AuCuSn2 (space group P-3m1) by r²SCAN => resistivity times mean free path, ρλ (mean over directions) 9.947 10⁻¹⁶ Ω m², resistivity times mean free path, ρλ (in the basal plane) 9.192 10⁻¹⁶ Ω m², resistivity times mean free path, ρλ (along c) 11.90 10⁻¹⁶ Ω m², Poisson's ratio (Hill average) 0.340, longitudinal speed of sound in a polycrystal 3.636 km/s, transverse speed of sound in a polycrystal 1.791 km/s
ordered Hf0.5Ti0.5N (space group R3m, No. 160) by PBEsol => resistivity times mean free path, ρλ (mean over directions) 12.84 10⁻¹⁶ Ω m², resistivity times mean free path, ρλ (in the basal plane) 12.97 10⁻¹⁶ Ω m², resistivity times mean free path, ρλ (along c) 12.59 10⁻¹⁶ Ω m², Poisson's ratio (Hill average) 0.316, longitudinal speed of sound in a polycrystal 6.303 km/s, transverse speed of sound in a polycrystal 3.269 km/s
hexagonal close-packed lithium metal by r²SCAN => resistivity times mean free path, ρλ (mean over directions) 9.769 10⁻¹⁶ Ω m², resistivity times mean free path, ρλ (in the basal plane) 9.609 10⁻¹⁶ Ω m², resistivity times mean free path, ρλ (along c) 10.11 10⁻¹⁶ Ω m², Poisson's ratio (Hill average) 0.316, longitudinal speed of sound in a polycrystal 6.072 km/s, transverse speed of sound in a polycrystal 3.150 km/s; vs experiment: Li (phase not stated): Poisson's ratio 0.359 (83 K), longitudinal speed of sound 6.03 km/s (83 K), transverse speed of sound 2820 m/s (83 K)
NbVCN (space group P3m1) by PBEsol => resistivity times mean free path, ρλ (mean over directions) 9.585 10⁻¹⁶ Ω m², resistivity times mean free path, ρλ (in the basal plane) 7.445 10⁻¹⁶ Ω m², resistivity times mean free path, ρλ (along c) 22.55 10⁻¹⁶ Ω m², Poisson's ratio (Hill average) 0.262, longitudinal speed of sound in a polycrystal 8.752 km/s, transverse speed of sound in a polycrystal 4.972 km/s